First-principles data

Compound; Space group; Functional; Neel temperature [K]; Mean field temperature [K]; Curie Weiss temperature [K]; Magnon bandwidth [meV]; Fastest magnon speed [km/s]; measured
Al1 F5 Mn1; Immm; r2SCAN+U; 0.65; 4.8; -6.0; 0.55; 0.28; "Al1 F5 Mn1 (Ama2): Curie-Weiss temperature = -6 K (magnetic susceptibility); Al1 F5 Mn1 (phase not stated): Néel temperature = 2.35 K (NMR)"